Computed values

Ca₃AsBr₃ in #221 | DFT-PBEsol | lowest optical phonon at the zone centre (negative if imaginary) 38.61 cm⁻¹ | mean electronic relative permittivity 5.334 | long-wavelength refractive index (mean over directions) 2.309 | birefringence (extraordinary less ordinary index) 0.000
BaSr₅Au₄ in #12 | DFT-r2SCAN | bulk modulus 28 GPa
Pd₂InSn in #123 | DFT-PBEsol | volume 17.6 Å³/atom
Na₂TmSbSe₄ in #10 | r²SCAN+rVV10 shifted to the HSE06 gap | refractive index at long wavelengths 2.86 | electronic permittivity 8.18 | refractive index at 589 nm 3.34 | birefringence at long wavelengths 0.301 | birefringence at 589 nm 0.558 | onset of direct absorption at 1 per μm 2.05 eV